Calculated properties

Zn5Se4S (space group R3m), Li on Zn's site, site 3a at 0 0 0 by HSE06 -> (-/0) level relative to the valence band maximum 0.11 eV, (-/0) level's depth below the conduction band minimum 2.34 eV
Mg5ZnAl2 (space group Cmcm) by r2SCAN -> ΔH_f 0.02 eV atom⁻¹
trigonal francium lithium chromium chloride Fr2LiCrCl6 (space group P-3m1, trigonal) by r²SCAN+U+rVV10 -> largest spin magnetic moment in an atom-centered sphere 2.74 μB
trigonal Zn2Ni8Sr5NaSi2 (space group P-3m1, trigonal) by r²SCAN+rVV10 -> mass density 4.73 g/cc, energy relative to competing phases 20 meV/atom, cohesive energy 3.78 eV atom⁻¹, electronic density of states at the Fermi level N(E_F) 0.55 per eV per atom
rhombohedral RhNb3P6O24 (space group R3, rhombohedral), n-type carriers by HSE06+SOC (remark: The electrons are so heavy that they may hop rather than move in bands, which the calculation assumes) -> absolute Seebeck coefficient S(T = 900 K) at doping level N = 1e+18 cm⁻³ -796 μV K⁻¹, absolute Seebeck coefficient S(T = 900 K) at doping level N = 1e+19 cm⁻³ -598 μV K⁻¹, absolute Seebeck coefficient S(T = 900 K) at doping level N = 1e+20 cm⁻³ -399 μV K⁻¹, absolute Seebeck coefficient S(T = 900 K) at doping level N = 1e+21 cm⁻³ -199 μV K⁻¹
trigonal Ag-Cu-Au-Sn compound Ag2Cu4Au3Sn3 (space group P3m1, trigonal) by MS-B86bl (remark: doubtful: it includes the strain energy of another functional's geometry) -> ΔH_f 0.01 eV atom⁻¹
C16H26N2S2 (space group P-1) by r²SCAN+rVV10 -> energy above the convex hull 138 meV/atom, cohesive energy 4.42 eV atom⁻¹, mass density 1.27 g/cc
trigonal Zr-Pd-In compound Zr3Pd4In2 (space group P-3m1, trigonal) by r2SCAN -> unscreened free-carrier plasma energy ħω_p 2.22 eV, lowest unscreened intraband plasma energy over electric-field directions 2.09 eV, energy of the lowest plasmon mode 12.20 eV, solar absorptance at zero transmittance 44 %, visible light transmittance of a 10 nm film 31 %, bandwidth of hyperbolic dispersion 0.00 eV
tetragonal tantalum nitride Ta4N5 (space group I4/m, tetragonal), dilute solid solution of germanium by r2SCAN (remark: it replaces Ta) -> solution energy referenced to the solute chemical potential at saturation 3.10 eV, relaxation volume ΔV_rel -0.5 Å³ per solute atom
PaHS2 (space group R3m) by r²SCAN+rVV10 -> energy above the convex hull 11 meV/atom, cohesive energy 5.28 eV atom⁻¹, mass density 6.29 g/cc, SOC-corrected formation energy -1.462 eV atom⁻¹
Hf(H2PO4)(PO4)·2H2O (space group P21) by r²SCAN+rVV10 -> m_e* along a 1.8 m_0, m_e*[010] 5.1 m_0
In2SnTe (space group I-42d), (110) surface by r²SCAN+rVV10 -> surface IP 4.67 eV
SrNiSeO6 (space group P312) by PBEsol -> harmonic mean of the directional hole effective masses 2.782 m_0, shear modulus (VRH average) 56.57 GPa, isotropic Young's modulus in the Voigt–Reuss–Hill (VRH) scheme 146.1 GPa, elastic constant C11 244.2 GPa, elastic constant C12 98.77 GPa
orthorhombic strontium indium sulfide SrIn2S4 (space group Fddd, orthorhombic), S interstitial, defect formation energy minimized over growth conditions by r²SCAN+rVV10 with HSE06 band edges -> defect formation energy at the valence band maximum (q = -2) 5.01 eV
La6NiGa2 (space group P-62m) by r2SCAN -> worst-axis ρ_0λ 36.5 ×10⁻¹⁶ Ω m²
rhombohedral scandium indium silver selenide Sc3In2AgSe8 (space group R3m, rhombohedral) by r2SCAN -> harmonic mean of the directional hole effective masses 0.542 m_0
tetragonal Pr-Ni-Cd compound Pr2Ni2Cd (space group P4/mbm, tetragonal) by r2SCAN -> density of electronic states at ε_F 0.63 per eV per atom
monoclinic strontium vanadium oxide SrV2O6 (space group C2/m, monoclinic) by r²SCAN shifted to the HSE06 gap -> refractive index in the long-wavelength limit 2.16, high-frequency dielectric constant 4.65, index of refraction n for 589 nm light 2.24, static electronic birefringence 0.172, 589 nm birefringence 0.199, Abbe's number 18
GaIn4AsSb4 (space group R3m), +1.5% uniaxial strain along [0001] by r2SCAN -> cell volume per atom 33.0 Å3/atom
RbKPtP2 (space group Cmcm) by r²SCAN+rVV10 -> energy above the convex hull 32 meV/atom, cohesive energy 3.61 eV atom⁻¹, mass density 4.64 g/cc, SOC-corrected formation energy -0.604 eV atom⁻¹
glassy SiN1.333, Mg interstitial defect, mean of the individual site values by HSE06 (remark: this method failed its lab check in oxides; a learned potential made the glass; the carrier often lies away from the defect) -> (+/2+) level relative to the valence band maximum 2.35 eV, (+/2+) level's depth below the conduction band minimum 1.86 eV, (0/+) level relative to the valence band maximum 2.35 eV, (0/+) level's depth below the conduction band minimum 1.86 eV, (0/2+) level relative to the valence band maximum 2.35 eV, (0/2+) level's depth below the conduction band minimum 1.86 eV
La4SiAs2Se (space group P2/m) by r²SCAN+rVV10 -> G 40.4 GPa, E-modulus 101 GPa, Poisson's ratio 0.25, mass density 5.74 g/cc, bulk modulus of elasticity 68.2 GPa, universal anisotropy 1.0
monoclinic Ti2PoO6 (space group C2/c, monoclinic) by HSE06 -> calculated minimum vertical gap between the valence and conduction bands 3.31 eV, calculated electronic band gap E_g with SOC included 2.57 eV, mass density 6.16 g/cc, energy relative to competing phases 14 meV/atom
AuGaSiF6 (space group P2) by r2SCAN -> total magnetic moment per atom 0.00 μ_B/atom